First-principles data

crystal  symmetry  case  method  remark  result
Sb–Te glass (44 at.% Sb and 56 at.% Te)  -  -  r2SCAN+rVV10  a learned potential made the glass  density 5.90 g/cm³
ordered KTa<sub>0.5</sub>Nb<sub>0.5</sub>O<sub>3</sub>  Imm2  +2% (010) biaxial strain  GGA-PBEsol  -  energy relative to the unstrained cell 7.448 meV/atom; mean in-plane stress, positive in tension 4.144 GPa
tellurium trioxide  P6<sub>3</sub>22  -  r²SCAN  signs depend on the cell's orientation  Pockels coefficient (r41) 0.41 pm/V
Ba2AgZn  P4/mmm  -  r²SCAN  -  states at the Fermi level 0.96 per eV per atom
CaFeO(AsO<sub>4</sub>)  P-1  -  r2SCAN+U  -  density 4.29 g/cm³; energy above competing phases 12 meV/atom
FeNi<sub>3</sub>Pd<sub>4</sub>  C2/m  -  r²SCAN  -  field gradient Vzz (Fe) -1.33 ×10²¹ V/m²; field gradient's asymmetry (Fe) 0.54
MgZn<sub>3</sub>Ga  P2<sub>1</sub>/m  -  r²SCAN  -  unscreened plasma energy of free electrons 5.49 eV; least unscreened plasma energy over polarisations 4.76 eV; lowest plasmon 12.71 eV; plasmonic quality −ε1/ε2 at 633 nm 0.48; sunlight absorbed by an opaque piece 25 %; daylight through a 10 nm film 8 %
In4PAs2Sb  I-42m  (100) surface, 12.3 Å film  LDA  -  surface ionization energy 4.67 eV
TmWO<sub>4</sub>Cl  P-1  -  r²SCAN  -  electrons per atom (filled shells, Cl 3p) 5.5; band centre from the valence band top (filled shells, Cl 3p) -1.04 eV
HfCoAl5  P4/mmm  -  r²SCAN  -  bulk modulus 124 GPa
Ba3Sr2Pt2  C2/m  -  r²SCAN  -  colour CIELAB (L*) 76; colour CIELAB (a*) 0.00; colour CIELAB (b*) 25; colour CIELAB (C*) 25
LaSnGe  Cmcm  -  r²SCAN  -  field gradient Vzz (La) -2.08 ×10²¹ V/m²; field gradient's asymmetry (La) 0.07; quadrupole coupling size (La) 10.4 MHz; highest NQR line (La) 2.22 MHz; field gradient Vzz (Sn) -9.78 ×10²¹ V/m²; field gradient's asymmetry (Sn) 0.10
CaCuZn  Imm2  -  r²SCAN  -  absorption of a small sphere in water (400 to 700 nm) 25 μm²/μm³; absorption of a small sphere in water (700 to 1350 nm) 4.7 μm²/μm³
YSc<sub>3</sub>Zn<sub>4</sub>  P4/mmm  -  r²SCAN  -  absorption of a small sphere in water (400 to 700 nm) 17 μm²/μm³; absorption of a small sphere in water (700 to 1350 nm) 6.5 μm²/μm³
Ca<sub>2</sub>MgO<sub>3</sub>(11-20) slab  P-3m1  slab thickness = 9.7 Å  rigid-ion Morse (force field)  -  surface energy 1.40 J/m²
C13H20O6S  P-1  -  r2SCAN+rVV10  -  volume 7.9 Å³ per atom